[r²SCAN] Ag₂In₃Ga₉ in Immm, orthorhombic: unscreened free-electron (Drude) plasma energy = 6.31 eV, smallest principal value of unscreened ħω_p = 5.54 eV, first (lowest) plasmon energy = 12.89 eV, plasmonic quality factor −ε1/ε2 at 633 nm = 1.2, αs (opaque sample) = 17 %, light transmittance τv of a 10 nm layer = 10 %
[r²SCAN] La₂InGa₂ in P4/mbm, tetragonal: unscreened free-electron (Drude) plasma energy = 2.71 eV, first (lowest) plasmon energy = 12.38 eV, plasmonic quality factor −ε1/ε2 at 633 nm = 0.04, αs (opaque sample) = 42 %, light transmittance τv of a 10 nm layer = 20 %, spectral extent of optical hyperbolicity = 0.00 eV